Simulation summary

## orthorhombic SiAs2 in Pbam
r²SCAN+rVV10 results
rms displacement u_rms of Si along [100] at T = 298 K: 0.111 Å
rms vibrational amplitude of Si in the b direction at 298 K: 0.120 Å
rms thermal displacement of Si atoms parallel to c at 298 K: 0.091 Å
rms displacement u_rms of As along [100] at T = 298 K: 0.116 Å
rms vibrational amplitude of As in the b direction at 298 K: 0.119 Å
rms thermal displacement of As atoms parallel to c at 298 K: 0.097 Å